Computed values

HSE run on amorphous SiNO (atomic ratio Si:N:O = 36.4:18.2:45.5), Hᵢ, mean across sites, Fermi energy at the valence band edge, with molecular H₂ as the reference state (remark: this method failed its lab check in oxides; a learned potential made the glass; HSE06 spreads holes too much in silica) finished: defect formation enthalpy in charge state +1 = -2.32 eV, defect formation enthalpy in charge state -1 = 3.64 eV
r²SCAN run on amorphous La2O3, interstitial Na, mean over sites, Fermi level at the valence band's top, against bcc Na (remark: the same calculation in HSE06 failed its lab check; a learned potential made the glass) finished: defect formation enthalpy in charge state +1 = -2.44 eV, defect formation enthalpy in charge state 0 = 0.81 eV
r²SCAN run on amorphous HfO (atomic ratio Hf:O = 33.3:66.7), Auᵢ, Δμ_Au = 0 (fcc Au), εF = ε_VBM, site-averaged (remark: the same calculation in HSE06 failed its lab check; a learned potential made the glass) finished: defect formation enthalpy in charge state +3 = -1.04 eV, defect formation enthalpy in charge state +2 = -0.08 eV, defect formation enthalpy in charge state +1 = 0.43 eV, defect formation enthalpy in charge state 0 = 3.34 eV, defect formation enthalpy in charge state -1 = 5.49 eV
r²SCAN run on amorphous TiO (atomic ratio Ti:O = 33.3:66.7), Hf_Ti, site-averaged, EF at the VBM, relative to hcp Hf and ω-Ti (remark: the same calculation in HSE06 failed its lab check; a learned potential made the glass) finished: defect formation enthalpy in charge state +1 = -1.24 eV, defect formation enthalpy in charge state 0 = -1.09 eV, defect formation enthalpy in charge state -1 = 1.80 eV
r²SCAN run on amorphous ZrSiO (atomic ratio Zr:Si:O = 16.7:16.7:66.7), V_O, mean across sites, Fermi energy at the valence band edge, with molecular O₂ as the reference state (remark: the same calculation in HSE06 failed its lab check; a learned potential made the glass) finished: defect formation enthalpy in charge state +2 = -1.09 eV, defect formation enthalpy in charge state +1 = 2.36 eV, defect formation enthalpy in charge state 0 = 5.33 eV, defect formation enthalpy in charge state -1 = 9.55 eV, defect formation enthalpy in charge state -2 = 13.82 eV
r²SCAN run on amorphous AlHfO (atomic ratio Al:Hf:O = 25:12.5:62.5), C_O, site-mean value, EF = 0 eV relative to the VBM, reservoirs graphite and molecular O₂ (remark: the same calculation in HSE06 failed its lab check; a learned potential made the glass) finished: defect formation enthalpy in charge state +2 = 4.53 eV, defect formation enthalpy in charge state +1 = 6.39 eV, defect formation enthalpy in charge state 0 = 8.62 eV, defect formation enthalpy in charge state -1 = 11.24 eV, defect formation enthalpy in charge state -2 = 14.17 eV
HSE run on amorphous SiO (atomic ratio Si:O = 33.3:66.7), Fᵢ, mean across sites, Fermi energy at the valence band edge, with molecular F₂ as the reference state (remark: this method failed its lab check; a learned potential made the glass; HSE06 spreads holes too much in silica; the carrier often lies away from the defect) finished: defect formation enthalpy in charge state 0 = -0.29 eV